DFT results

compound, space group, functional, paramagnet's largest lasting local moment along one axis by DMFT [μB]
CaVO2, R-3m, "r2SCAN+DMFT at 600 K, paramagnetic", 2.91